Computed values

hexagonal Mo2 S3 Se1 (P$\bar{6}$m2, hexagonal), at 600 K by r2SCAN+rVV10 => 100 × F$_{cubic}$/F$_{harmonic}$ at classical thermal displacements 16, percentage share of four-phonon interactions in the scattering of heat-conducting phonons 4, coherence contribution to lattice thermal conductivity in percent 0.00
SrLaON (R3m), at 300 K by DFT (r2SCAN) => 100 × F$_{cubic}$/F$_{harmonic}$ at classical thermal displacements 15, percentage share of four-phonon interactions in the scattering of heat-conducting phonons 10, coherence contribution to lattice thermal conductivity in percent 4
orthorhombic Ba3 F10 Nb1 (Cmcm, orthorhombic), at 300 K by DFT (r2SCAN) => 100 × F$_{cubic}$/F$_{harmonic}$ at classical thermal displacements 18, percentage share of four-phonon interactions in the scattering of heat-conducting phonons 16, coherence contribution to lattice thermal conductivity in percent 28
TaVO5 (P4/n), at 600 K by DFT (r2SCAN) => 100 × F$_{cubic}$/F$_{harmonic}$ at classical thermal displacements 20, percentage share of four-phonon interactions in the scattering of heat-conducting phonons 19, coherence contribution to lattice thermal conductivity in percent 20